Computed values

* BiO$_8$ScV$_2$ (#164), hole-type charge carriers: r2SCAN+SOC maximum PF/τ at 300 K 17 ×10¹⁰ W/(m K² s), maximum PF/τ at 600 K 34 ×10¹⁰ W/(m K² s), maximum PF/τ at 900 K 44 ×10¹⁰ W/(m K² s)
* CdI2-type nickel(IV) oxide, hole-type charge carriers: HSE06+SOC maximum PF/τ at 300 K 29 ×10¹⁰ W/(m K² s), maximum PF/τ at 600 K 56 ×10¹⁰ W/(m K² s), maximum PF/τ at 900 K 76 ×10¹⁰ W/(m K² s)